Formula, Symmetry, Case, Functional, Remark, Formation energy in the -1 charge state with the Fermi level at the valence band maximum [eV]
Zn₄Se₃S, "P4̄3m, cubic", "Li(Zn) center, growth conditions giving the lowest defect formation energy", r2SCAN with HSE06 band edges, further charges may be stable, 1.27